Simulation summary

Crystal, Symmetry, Method, Field gradient Vzz (La) [×10²¹ V/m²], Field gradient's asymmetry (La), Quadrupole coupling size (La) [MHz], Highest NQR line (La) [MHz], Field gradient Vzz (Ag) [×10²¹ V/m²], Field gradient's asymmetry (Ag)
orthorhombic Ag1 La1 Zn2, "Pnma, No. 62", r²SCAN, 5.74, 0.84, 28.6, 5.67, -4.17, 0.91